crystal; space group; system; theory; remark; result
triclinic BiB4O9H3; #2; electron transport; r2SCAN+SOC; The electrons are so heavy that they may hop rather than move in bands, which the calculation assumes; "(S²σ/τ)_max at T = 300 K 3.4 ×10¹⁰ W/(m K² s); (S²σ/τ)_max at T = 600 K 4.3 ×10¹⁰ W/(m K² s); (S²σ/τ)_max at T = 900 K 4.3 ×10¹⁰ W/(m K² s)"
C12H2AgBr2N4; P-1; holes; HSE06+SOC; -; "(S²σ/τ)_max at T = 300 K 8.1 ×10¹⁰ W/(m K² s); (S²σ/τ)_max at T = 600 K 8.6 ×10¹⁰ W/(m K² s); (S²σ/τ)_max at T = 900 K 7.0 ×10¹⁰ W/(m K² s)"
Mg2AsPO7; Cm; electrons; r2SCAN+SOC; -; "(S²σ/τ)_max at T = 300 K 2.9 ×10¹⁰ W/(m K² s); (S²σ/τ)_max at T = 600 K 8.0 ×10¹⁰ W/(m K² s); (S²σ/τ)_max at T = 900 K 14 ×10¹⁰ W/(m K² s)"
Zn(NH3)2Se4; P21; electrons; HSE06+SOC; -; "(S²σ/τ)_max at T = 300 K 11 ×10¹⁰ W/(m K² s); (S²σ/τ)_max at T = 600 K 22 ×10¹⁰ W/(m K² s); (S²σ/τ)_max at T = 900 K 36 ×10¹⁰ W/(m K² s)"
trigonal ZrP2O6F2; #164; positive charge carriers (holes); HSE06+SOC; -; "(S²σ/τ)_max at T = 300 K 9.4 ×10¹⁰ W/(m K² s); (S²σ/τ)_max at T = 600 K 17 ×10¹⁰ W/(m K² s); (S²σ/τ)_max at T = 900 K 22 ×10¹⁰ W/(m K² s)"
monoclinic GaAgTeSe; #9; positive charge carriers (holes); HSE06+SOC; -; "(S²σ/τ)_max at T = 300 K 6.6 ×10¹⁰ W/(m K² s); (S²σ/τ)_max at T = 600 K 21 ×10¹⁰ W/(m K² s); (S²σ/τ)_max at T = 900 K 34 ×10¹⁰ W/(m K² s)"
monoclinic SrBa3N2F2; #8; positive charge carriers (holes); HSE06+SOC; The holes are so heavy that they may hop rather than move in bands, which the calculation assumes; "(S²σ/τ)_max at T = 300 K 13 ×10¹⁰ W/(m K² s); (S²σ/τ)_max at T = 600 K 15 ×10¹⁰ W/(m K² s); (S²σ/τ)_max at T = 900 K 14 ×10¹⁰ W/(m K² s)"
cubic Cu3AsO4; #215; electron transport; r2SCAN+SOC; The undoped crystal's own electrons and holes change the coefficient by 10 μV/K or more up to 10²¹ per cm³ at 300 K, up to 10²¹ at 600 K and up to 10²¹ at 900 K, and the second set's often at heavier doping and lower temperature too. Those values, of which some even have their sign reversed, hang on the overlap, and on giving electrons and holes the same relaxation time. r2SCAN can close a real gap. HSE06 gives these bands a gap of 0.36 eV; "(S²σ/τ)_max at T = 300 K 0.45 ×10¹⁰ W/(m K² s); (S²σ/τ)_max at T = 600 K 2.5 ×10¹⁰ W/(m K² s); (S²σ/τ)_max at T = 900 K 6.4 ×10¹⁰ W/(m K² s)"
C14H6AgN7O3; Cm; holes; HSE06+SOC; -; "(S²σ/τ)_max at T = 300 K 12 ×10¹⁰ W/(m K² s); (S²σ/τ)_max at T = 600 K 14 ×10¹⁰ W/(m K² s); (S²σ/τ)_max at T = 900 K 13 ×10¹⁰ W/(m K² s)"
monoclinic CsLiSO3·2H2O; #8; electron transport; HSE06+SOC; -; "(S²σ/τ)_max at T = 300 K 8.8 ×10¹⁰ W/(m K² s); (S²σ/τ)_max at T = 600 K 22 ×10¹⁰ W/(m K² s); (S²σ/τ)_max at T = 900 K 34 ×10¹⁰ W/(m K² s)"
trigonal calcium silver telluride CaAg2Te2; #164; electron transport; r2SCAN+SOC; -; highest power factor normalised by the relaxation time at 900 K with a Seebeck coefficient of magnitude no less than 100 microvolts per K 8.6 ×10¹⁰ W/(m K² s)
delafossite AgLuO2; #166; positive charge carriers (holes); HSE06+SOC; -; "(S²σ/τ)_max at T = 300 K 38 ×10¹⁰ W/(m K² s); (S²σ/τ)_max at T = 600 K 70 ×10¹⁰ W/(m K² s); (S²σ/τ)_max at T = 900 K 86 ×10¹⁰ W/(m K² s)"
ZnGa2Te3S; P1; holes; r2SCAN+SOC; -; highest power factor normalised by the relaxation time at 300 K with a Seebeck coefficient of magnitude no less than 100 microvolts per K 5.1 ×10¹⁰ W/(m K² s)
orthorhombic-I hafnium oxide; -; electron transport; r2SCAN+SOC; -; "(S²σ/τ)_max at T = 300 K 16 ×10¹⁰ W/(m K² s); (S²σ/τ)_max at T = 600 K 34 ×10¹⁰ W/(m K² s); (S²σ/τ)_max at T = 900 K 46 ×10¹⁰ W/(m K² s)"
monoclinic Ag2SiSe3; #14; electron transport; r2SCAN+SOC; -; highest power factor normalised by the relaxation time at 900 K with a Seebeck coefficient of magnitude no less than 100 microvolts per K 8.8 ×10¹⁰ W/(m K² s)
γ-calcium sulfate; #181; positive charge carriers (holes); r2SCAN+SOC; -; "(S²σ/τ)_max at T = 300 K 6.4 ×10¹⁰ W/(m K² s); (S²σ/τ)_max at T = 600 K 9.6 ×10¹⁰ W/(m K² s); (S²σ/τ)_max at T = 900 K 11 ×10¹⁰ W/(m K² s)"
orthorhombic calcium lanthanum tantalum nitride Ca2LaTaN4; #31; positive charge carriers (holes); HSE06+SOC; -; "(S²σ/τ)_max at T = 300 K 9.1 ×10¹⁰ W/(m K² s); (S²σ/τ)_max at T = 600 K 22 ×10¹⁰ W/(m K² s); (S²σ/τ)_max at T = 900 K 30 ×10¹⁰ W/(m K² s)"
BaZnO2; Cmcm; electrons; HSE06+SOC; -; "highest power factor normalised by the relaxation time at 600 K with a Seebeck coefficient of magnitude no less than 100 microvolts per K 6.8 ×10¹⁰ W/(m K² s); highest power factor normalised by the relaxation time at 900 K with a Seebeck coefficient of magnitude no less than 100 microvolts per K 14 ×10¹⁰ W/(m K² s)"
hexagonal Ca-Cd-Pb compound CaCdPb; #189; electron transport; HSE06+SOC; -; "(S²σ/τ)_max at T = 300 K 9.0 ×10¹⁰ W/(m K² s); (S²σ/τ)_max at T = 600 K 24 ×10¹⁰ W/(m K² s); (S²σ/τ)_max at T = 900 K 34 ×10¹⁰ W/(m K² s)"
tetragonal zirconium palladium aluminum antimonide Zr2Pd2AlSb; #122; electron transport; HSE06+SOC; -; "(S²σ/τ)_max at T = 300 K 13 ×10¹⁰ W/(m K² s); (S²σ/τ)_max at T = 600 K 32 ×10¹⁰ W/(m K² s); (S²σ/τ)_max at T = 900 K 53 ×10¹⁰ W/(m K² s)"
CaB4O7; Pmn21; holes; HSE06+SOC; -; "(S²σ/τ)_max at T = 300 K 13 ×10¹⁰ W/(m K² s); (S²σ/τ)_max at T = 600 K 21 ×10¹⁰ W/(m K² s); (S²σ/τ)_max at T = 900 K 24 ×10¹⁰ W/(m K² s)"
monoclinic Ca4O3F2; #12; electron transport; HSE06+SOC; -; "(S²σ/τ)_max at T = 300 K 4.0 ×10¹⁰ W/(m K² s); (S²σ/τ)_max at T = 600 K 12 ×10¹⁰ W/(m K² s); (S²σ/τ)_max at T = 900 K 22 ×10¹⁰ W/(m K² s)"
Ca3Ir(CN)3; P63/m; electrons; r2SCAN+SOC; The undoped crystal's own electrons and holes change the coefficient by 10 μV/K or more up to 10¹⁸ per cm³ at 900 K, and the second set's often at heavier doping and lower temperature too. Those values hang on the gap, and on giving electrons and holes the same relaxation time. r2SCAN usually makes a gap too narrow. HSE06 gives these bands a gap of 1.43 eV; "(S²σ/τ)_max at T = 300 K 4.1 ×10¹⁰ W/(m K² s); (S²σ/τ)_max at T = 600 K 11 ×10¹⁰ W/(m K² s); (S²σ/τ)_max at T = 900 K 20 ×10¹⁰ W/(m K² s)"
kesterite copper zinc silicon selenide; -; electron transport; r2SCAN+SOC; -; "highest power factor normalised by the relaxation time at 300 K with a Seebeck coefficient of magnitude no less than 100 microvolts per K 1.4 ×10¹⁰ W/(m K² s); highest power factor normalised by the relaxation time at 600 K with a Seebeck coefficient of magnitude no less than 100 microvolts per K 4.0 ×10¹⁰ W/(m K² s)"
Sr4OF6; P42/nmc; electrons; r2SCAN+SOC; -; "(S²σ/τ)_max at T = 300 K 3.1 ×10¹⁰ W/(m K² s); (S²σ/τ)_max at T = 600 K 8.6 ×10¹⁰ W/(m K² s); (S²σ/τ)_max at T = 900 K 15 ×10¹⁰ W/(m K² s)"
monoclinic AsSe2; #12; positive charge carriers (holes); r2SCAN+SOC; The undoped crystal's own electrons and holes change the coefficient by 10 μV/K or more up to 10¹⁹ per cm³ at 900 K, and the second set's often at heavier doping and lower temperature too. Those values hang on the gap, and on giving electrons and holes the same relaxation time. r2SCAN usually makes a gap too narrow. HSE06 gives these bands a gap of 1.06 eV; "(S²σ/τ)_max at T = 300 K 12 ×10¹⁰ W/(m K² s); (S²σ/τ)_max at T = 600 K 28 ×10¹⁰ W/(m K² s); (S²σ/τ)_max at T = 900 K 53 ×10¹⁰ W/(m K² s)"
triclinic zinc disulfate (ZnS2O7); #2; electron transport; HSE06+SOC; -; "(S²σ/τ)_max at T = 300 K 3.1 ×10¹⁰ W/(m K² s); (S²σ/τ)_max at T = 600 K 8.5 ×10¹⁰ W/(m K² s); (S²σ/τ)_max at T = 900 K 15 ×10¹⁰ W/(m K² s)"
orthorhombic magnesium molybdate (MgMoO4); #63; electron transport; HSE06+SOC; The electrons are so heavy that they may hop rather than move in bands, which the calculation assumes; "(S²σ/τ)_max at T = 300 K 26 ×10¹⁰ W/(m K² s); (S²σ/τ)_max at T = 600 K 29 ×10¹⁰ W/(m K² s); (S²σ/τ)_max at T = 900 K 26 ×10¹⁰ W/(m K² s)"
roquesite (copper indium sulfide); -; positive charge carriers (holes); HSE06+SOC; -; "(S²σ/τ)_max at T = 300 K 17 ×10¹⁰ W/(m K² s); (S²σ/τ)_max at T = 600 K 45 ×10¹⁰ W/(m K² s); (S²σ/τ)_max at T = 900 K 73 ×10¹⁰ W/(m K² s)"
Li2NiO3; C2/m; holes; r2SCAN+U+SOC; -; "(S²σ/τ)_max at T = 300 K 12 ×10¹⁰ W/(m K² s); (S²σ/τ)_max at T = 600 K 22 ×10¹⁰ W/(m K² s); (S²σ/τ)_max at T = 900 K 25 ×10¹⁰ W/(m K² s)"
Zn3(AsO4)2; P21/c; holes; HSE06+SOC; -; "(S²σ/τ)_max at T = 300 K 6.8 ×10¹⁰ W/(m K² s); (S²σ/τ)_max at T = 600 K 12 ×10¹⁰ W/(m K² s); (S²σ/τ)_max at T = 900 K 13 ×10¹⁰ W/(m K² s)"
KAl2(PO4)2F·4H2O; Pba2; holes; HSE06+SOC; The holes are so heavy that they may hop rather than move in bands, which the calculation assumes; "(S²σ/τ)_max at T = 300 K 5.2 ×10¹⁰ W/(m K² s); (S²σ/τ)_max at T = 600 K 5.7 ×10¹⁰ W/(m K² s); (S²σ/τ)_max at T = 900 K 5.8 ×10¹⁰ W/(m K² s)"